Calculated properties

When C23H28NO3P (P1) is calculated with r2SCAN+rVV10, the electron DOS mass mde is 7.4 m_0, the effective conduction band density of states (300 K) is 5.1e+20 cm^-3, the gap to the next-higher conduction band is 0.35 eV, the effective hole mass is 13 m_0, the hole density-of-states effective mass is 9.7 m_0 and the effective valence band density of states (300 K) is 7.6e+20 cm^-3.

We ran r2SCAN+rVV10 on C21H21OP (R3) and found that its electron DOS mass mde is 2.0 m_0, its effective conduction band density of states (300 K) is 6.9e+19 cm^-3, its gap to the next-higher conduction band is 0.14 eV, its effective hole mass is 6.8 m_0, its hole density-of-states effective mass is 11 m_0 and its effective valence band density of states (300 K) is 9.4e+20 cm^-3.

When MnCuRb2Se4 (Fddd) is calculated with r2SCAN+rVV10, the electron DOS mass mde is 1.4 m_0, the effective conduction band density of states (300 K) is 4.1e+19 cm^-3, the energy separation to the next conduction band of the same spin is 0.00 eV, the absolute energy difference between the majority- and minority-spin conduction band edges is 1.36 eV, the effective hole mass is 1.5 m_0 and the hole density-of-states effective mass is 3.5 m_0.

We ran r2SCAN+rVV10 on TlGeI3 (Pnma) and found that its electron DOS mass mde is 0.63 m_0, its effective conduction band density of states (300 K) is 1.2e+19 cm^-3, its gap to the next-higher conduction band is 0.00 eV, its effective hole mass is 0.96 m_0, its hole density-of-states effective mass is 1.3 m_0 and its effective valence band density of states (300 K) is 3.9e+19 cm^-3.